Computed values

formula & space group & system & method & result \\
\hline
InAlS2 & I4/mcm & (100) surface, 11.7 Å film & DFT-LDA & surface formation energy 0.34 J/m² \\
La$_{3}$RuPt & No. 14 & - & DFT (r2SCAN) & average partial charge on lanthanum by Bader partitioning 1.14 e; average partial charge on ruthenium by Bader partitioning -1.60 e; average partial charge on platinum by Bader partitioning -1.83 e \\